Calculated properties

With PET-OMAD-S (machine-learned potential), we obtain for B8 aluminum arsenide a volume of the conventional unit cell of 72.08 Å³ and a number of atoms in the cell of 4. With DFT (r2SCAN), we obtain for Tl7Pu [Fm-3m] a volume of the conventional unit cell of 919.4 Å³, a number of formula units Z of 4 and a volume per atom of 28.73 Å³. With PET-OMAD-S+D3(BJ) (machine-learned potential), we obtain for ZrHf4Se10 [C2/m] a volume of the conventional unit cell of 676.0 Å³ and a number of formula units Z of 2. With SevenNet-0 (machine-learned potential), we obtain for TiNaAgO3 [C2/c] a volume of the conventional unit cell (Z = 4) of 330.1 Å³. Calculations on cubic titanium tetrabromide with optB88-vdW yield a volume of the conventional unit cell of 1374 Å³ and a number of atoms in the cell of 40. Calculations on SnGeI4 [P2/m] with r2SCAN+rVV10 yield a volume of the conventional unit cell of 228.4 Å³ and a number of formula units Z of 1. With DFT (r2SCAN), we obtain for SnSi2Ge3 [Pmn21] a volume of the conventional unit cell (12 atoms) of 283.2 Å³. Calculations on In2Na2Se3Te [C2] with hybrid DFT (HSE06) yield a volume of the conventional unit cell of 519.8 Å³, a number of formula units Z of 2 and a volume per atom of 32.49 Å³. With rev-vdW-DF2, we obtain for In3Se4 [R-3m] a volume of the conventional unit cell (hexagonal axes, Z = 3) of 536.8 Å³. With DFT (r2SCAN), we obtain for AlHg2AuSe4 [I-42m] a volume of the conventional unit cell (16 atoms) of 429.5 Å³. With PET-OMat-S+D3(BJ) (machine-learned potential), we obtain for Mg2In2Se3Te2 [P-3m1] a volume of the conventional unit cell (Z = 1) of 249.3 Å³. With DFT (r2SCAN), we obtain for ZrLaN2 [R-3m] a volume of the conventional unit cell (hexagonal axes) of 175.4 Å³, a number of formula units Z of 3 and a volume per atom of 14.62 Å³. With MACE-MPA-0 (machine-learned potential), we obtain for Pt2Co [I4/mmm] a volume of the conventional unit cell (Z = 2) of 85.75 Å³. Calculations on β-Cu2HgI4 [I-42m] with DFT (r2SCAN) yield a volume of the conventional unit cell (14 atoms) of 467.4 Å³. Calculations on Ga5RhLa2 [Cmcm] with DFT (r2SCAN) yield a volume of the conventional unit cell (Z = 4) of 670.1 Å³ and a volume per atom of 20.94 Å³. With r2SCAN+rVV10, we obtain for NbVW2S8 [Pmm2] a volume of the conventional unit cell (12 atoms) of 220.0 Å³. Calculations on Na2Si2O5 (sodium disilicate) [I4cm] with DFT (r2SCAN) yield a volume of the conventional unit cell (72 atoms) of 1126 Å³ and a volume per atom of 15.64 Å³. Calculations on Al3Ru2 [I4/mmm] with SCAN+rVV10 yield a volume of the conventional unit cell (Z = 2) of 133.3 Å³. Calculations on GaInCu2Ti2 [P-6m2] with DFT (r2SCAN) yield a volume of the conventional unit cell of 92.64 Å³, a number of atoms in the cell of 6 and a volume per atom of 15.44 Å³. With DFT (PBEsol), we obtain for LaYO3 [P3m1] a volume of the conventional unit cell of 73.32 Å³, a number of atoms in the cell of 5 and a volume per atom of 14.66 Å³. With HISS, we obtain for Ga2InBPN3 [Cm] a volume of the conventional unit cell of 197.1 Å³ and a number of atoms in the cell of 16. Calculations on AlInHf2 [I-4m2] with rev-vdW-DF2 yield a volume of the conventional unit cell (8 atoms) of 164.5 Å³. With r2SCAN+rVV10, we obtain for Na3MoCl6 (sodium hexachloromolybdate(III)) [P-31c] a volume of the conventional unit cell (20 atoms) of 484.6 Å³ and a volume per atom of 24.23 Å³. With PET-OMat-S+D3(BJ) (machine-learned potential), we obtain for Zr2Hf3S10 [C2/m] a volume of the conventional unit cell of 648.8 Å³ and a number of atoms in the cell of 30. Calculations on Ni2SrNaO6 [P-6m2] with DFT (r2SCAN) yield a volume of the conventional unit cell of 116.7 Å³, a number of formula units Z of 1 and a volume per atom of 11.67 Å³. With DFT (r2SCAN), we obtain for Pt7Sb [Fm-3m] a volume of the conventional unit cell (32 atoms) of 509.1 Å³. With SCAN, we obtain for ScCsS2 [P-3m1] a volume of the conventional unit cell (4 atoms) of 104.2 Å³. Calculations on CaFeV(P2O7)2 [P1] with r2SCAN+U yield a volume of the conventional unit cell of 273.0 Å³ and a number of atoms in the cell of 21. With DFT (r2SCAN), we obtain for BiPdLa [P63mc] a volume of the conventional unit cell (6 atoms) of 158.7 Å³ and a volume per atom of 26.45 Å³. Calculations on LaCu3 [Immm] with r2SCAN+rVV10 yield a volume of the conventional unit cell (Z = 6) of 408.7 Å³. With r2SCAN+rVV10, we obtain for Sn2TeSe [R3m] a volume of the conventional unit cell (hexagonal axes) of 373.9 Å³, a number of atoms in the cell of 12 and a volume per atom of 31.16 Å³. Calculations on GaAsSeS3 [P1] with r2SCAN+rVV10 yield a volume of the conventional unit cell of 145.0 Å³ and a number of atoms in the cell of 6.